Simulation summary

1. trigonal cesium antimony chloride (#150): revPBE volume of the unit cell 568.0 Å³, number of formula units Z 1